formula & space group & functional & result \\
\hline
TiTaB4 & Pmma, No. 51 & r²SCAN & calculated density 8.54 g/cm³; decomposition energy (negative if stable) 8 meV atom⁻¹; cohesive energy 7.17 eV/atom; N(EF) 0.22 per eV per atom \\
CoCu2Ga4 & P4/mmm, No. 123 & DFT-LDA & calculated density 8.45 g/cm³; N(EF) 0.31 per eV per atom \\